Simulation summary

Crystal	Symmetry	Case	Method	Remark	Result
ordered In0.5Ga0.5As	P3m1	-	HSEsol	-	theoretical occupied-unoccupied gap 0.188 eV
Cs2PtIBr3	Amm2	Se_I center, 1 in 4	r²SCANh	-	theoretical occupied-unoccupied gap 1.247 eV; total spin moment ms of the cell 1 μB; maximum local spin moment 0.397 μB
W2MoSi6	C222	Sb_Si center (next to 3 Mo, 5 Si and 2 W), 1 in 24	WC	-	theoretical occupied-unoccupied gap 0.000 eV
GeSi2	P3m1	Al_Si center (next to 4 Si), 1 in 16	GFN1-xTB (tight binding)	-	theoretical occupied-unoccupied gap 0.000 eV
BiSbSeTe2	R3m	-	PBE+D3(BJ)	-	theoretical occupied-unoccupied gap 0.157 eV
In3P2Sb	P3m1	V_In^{0} center (next to 3 P and 1 Sb), under +2% of biaxial strain in the (0001) plane ({111} on the underlying cubic axes), 24-atom cell	PBE+D4	-	theoretical occupied-unoccupied gap 0.000 eV
Al2NP	R3m	-	PBE+D3(BJ)	-	theoretical occupied-unoccupied gap 0.000 eV
ordered Sn0.25Si0.25Ge0.5	P1	-	revTPSS	-	theoretical occupied-unoccupied gap 0.000 eV
Sn2SiGe3	P3m1	Sb_Sn center (next to 4 Sn), 1 in 12	GGA-PBE	-	theoretical occupied-unoccupied gap 0.000 eV
PdTe2	Pa-3	As_Te center, 1 in 16	rev-vdW-DF2	-	theoretical occupied-unoccupied gap 0.000 eV
BP	-	neutral B vacancy in a sheet, 32-atom cell	GGA-PBE	-	theoretical occupied-unoccupied gap 0.000 eV
In2GaAs3	I-4m2	V_Ga^{0} center, 30-atom cell	DFT-LDA	-	theoretical occupied-unoccupied gap 0.000 eV
Ge5Si7	Cm	Ga substituting for Si (site 1 of 7), 7.14% Ga	DFT-LDA	-	theoretical occupied-unoccupied gap 0.000 eV
FeAs2	Pnnm	Ar_i^{0} center, 24-atom cell	rVV10	-	theoretical occupied-unoccupied gap 0.000 eV
ordered Ge2.5Si0.5N4	Pm	V_Ge^{0} center (site 3 of 5), 28-atom cell	HSE	-	theoretical occupied-unoccupied gap 1.434 eV; total spin moment ms of the cell 4 μB; maximum local spin moment 0.621 μB
ordered In0.5Ga0.5N	P3m1	C_N center (site 2 of 6), 1 in 18	AM05	doubtful: the moment doesn't fit the electron count, so bands are partly filled on this k-mesh	theoretical occupied-unoccupied gap 0.000 eV
ZnGeCS	I212121	I substituting for S, 1 in 8	DFT-LDA	-	theoretical occupied-unoccupied gap 0.000 eV
corundum-type In2S3	-	Ge_In center, 1 in 12	GGA-PBE	doubtful: the moment doesn't fit the electron count, so bands are partly filled on this k-mesh	theoretical occupied-unoccupied gap 0.000 eV
CuInSn2P4	I-4	Sn_Cu^{0} center, 32-atom cell	DFT-LDA	-	theoretical occupied-unoccupied gap 0.000 eV
Na2NiO2	Immm	V_Ni^{0} center, 35-atom cell	HSEsol	-	theoretical occupied-unoccupied gap 1.582 eV; total spin moment ms of the cell 2 μB; maximum local spin moment 0.770 μB
ordered InP0.375As0.625	Pm	V_As^{0} center (site 2 of 5), 32-atom cell	optB86b-vdW	-	theoretical occupied-unoccupied gap 0.000 eV
B20 RhSi	P213	Sb substituting for Si, 1 in 16	DFT-LDA	-	theoretical occupied-unoccupied gap 0.000 eV
CdHg2Zn2Te5	Cm	-	DFT-LDA	-	theoretical occupied-unoccupied gap 0.160 eV
Cd3Hg3S3Te2Se	P31m	Ga_Hg center, 1 in 9	BLYP+D3(BJ)	-	theoretical occupied-unoccupied gap 0.000 eV
K3As	P6_3/mmc	Si_As center, 1 in 6	GGA-PBEsol	doubtful: the moment doesn't fit the electron count, so bands are partly filled on this k-mesh	theoretical occupied-unoccupied gap 0.000 eV
In4TeSeS2	P3m1	In_S^{0} center (site 1 of 2), 32-atom cell	r²SCAN+rVV10	doubtful: the moment doesn't fit the electron count, so bands are partly filled on this k-mesh	theoretical occupied-unoccupied gap 0.000 eV